First-principles data

C1 Si1 Sn2 [R3m] / PET-OMAD-S (machine-learned potential) / unit cell volume (hexagonal axes, Z = 3) 250.1 Å³ / volume per atom 20.84 Å³
Cr1 Mo1 Te4 [P-6m2] / r2SCAN+rVV10 / volume of the unit cell (Z = 1) 158.2 Å³
Cu2 Si2 Sr1 [Fmmm] / LDA / unit cell volume 325.2 Å³ / number of atoms in the cell 20
Au1 Ni1 O2 [R-3m] / SevenNet-l3i5 (machine-learned potential) / unit cell volume (hexagonal axes, Z = 3) 144.8 Å³
ScGa2AlN4 [I-4] / MACE-MPA-0 (machine-learned potential) / unit-cell volume 192.3 Å³ / number of formula units Z 2 / volume per atom 12.02 Å³
Co1 Ge2 Mn3 [P-6m2] / r²SCAN / conventional cell volume 81.60 Å³ / number of atoms in the cell 6
PdTe5 [P2/m] / r2SCAN+rVV10 / cell volume 171.3 Å³ / number of formula units Z 1
YbPd3B [Pm-3m] / r²SCAN / unit-cell volume (5 atoms) 78.07 Å³
Hf1 Si1 [P63/mmc] / PBE / volume of the conventional unit cell 95.80 Å³ / number of formula units Z 2
Cr2O3 [R-3c] / PBE / conventional cell volume (hexagonal axes) 292.4 Å³ / number of atoms in the cell 30
Al1 Ru6 Si1 [P4/mmm] / PBEsol / cell volume 106.8 Å³ / number of formula units Z 1 / volume per atom 13.35 Å³
Zr3AlC [Cmcm] / r²SCAN / unit cell volume 364.0 Å³ / number of atoms in the cell 20
AgCu2PS4 [Pmn21] / r²SCAN / cell volume V 294.4 Å³ / number of atoms in the cell 16
Al1 Na1 O8 W2 [P-3m1] / PET-OMAD-S (machine-learned potential) / unit-cell volume 170.2 Å³ / number of atoms in the cell 12 / volume per atom 14.18 Å³
TiFeO3 [R-3c] / SOGGA (remark: not the ground state) / unit-cell volume (hexagonal axes, 30 atoms) 304.0 Å³
In1 Rh3 Y4 [P4/mmm] / r²SCAN / unit cell volume (Z = 1) 172.5 Å³
Bi2 Mn1 Ti4 [I4/mcm] / PBE / unit-cell volume 558.9 Å³ / number of formula units Z 4
Cs2 F5 W1 [P4/mmm] / PBEsol / unit cell volume 174.8 Å³ / number of formula units Z 1
Sn2 Ta1 [Fddd] / PET-OMAD-S (machine-learned potential) / volume of the unit cell 1048 Å³ / number of atoms in the cell 48
Cu1 Li2 O2 [Immm] / PBE / volume of the conventional unit cell 100.8 Å³ / number of formula units Z 2 / volume per atom 10.08 Å³
ordered CaAs0.5P0.5 [P-6m2] / r2SCAN+rVV10 / unit cell volume (8 atoms) 200.2 Å³ / volume per atom 25.03 Å³
TiReO5(CN) [Cm] / r2SCAN+rVV10 / unit cell volume (18 atoms) 261.9 Å³
Ag1 P1 Pd1 [F-43m] / vdW-DF-cx / unit cell volume 200.2 Å³ / number of formula units Z 4
RuCuAl2 [P4/mmm] / PET-OMat-S (machine-learned potential) / unit cell volume 53.68 Å³ / number of atoms in the cell 4
ordered In0.5Ga0.5As0.875P0.125 [Pm] / r²SCAN / volume of the conventional unit cell 402.2 Å³ / number of atoms in the cell 16
Au1 Cu1 Hg1 I4 [P222] / PBEsol / conventional cell volume 230.1 Å³ / number of formula units Z 1 / volume per atom 32.87 Å³
N1 O3 P2 Sc1 Th3 [P21/m] / r²SCAN / unit cell volume 358.8 Å³ / number of formula units Z 2
ordered In0.625Al0.125Ga0.25P0.375Sb0.625 [Pm] / PBEsol / unit cell volume 460.2 Å³ / number of atoms in the cell 16
Ga1 Gd1 In6 Se20 [P1] / r2SCAN+rVV10 / unit cell volume 788.8 Å³ / number of formula units Z 1
Al2 C1 Ga1 [P63/mmc] / r²SCAN / unit cell volume 106.7 Å³ / number of formula units Z 2 / volume per atom 13.34 Å³
hcp Ru [P63/mmc] / LDA / unit cell volume 26.01 Å³ / number of atoms in the cell 2
Al5 Cu2 Ir1 Ni2 [Cm] / PBE / cell volume V 278.8 Å³ / number of formula units Z 2